When Nb2Sr2O7 (Cmcm) is calculated with r2SCAN meta-GGA, the stiffness coefficient c44 is 34.1 GPa, the stiffness coefficient c55 is 102 GPa and the stiffness coefficient c66 is 67.3 GPa.
When CoZn3 (I4/mmm) is calculated with r2SCAN meta-GGA, the rigidity modulus is 57 GPa and the Young's modulus of elasticity is 149 GPa.
When PtIrNb14 (Cmmm) is calculated with r2SCAN meta-GGA, the ε_2^inter(0.5 eV) is 130, the ε_2^inter(0.75 eV) is 83, the ε_2^inter(1 eV) is 59, the ε_2^inter(1.25 eV) is 46, the ε_2^inter(1.5 eV) is 37 and the ε_2^inter(2 eV) is 27.
We ran r2SCAN meta-GGA on GeSi8C (R3m) and found that its θ_D from elastic constants is 608.1 K.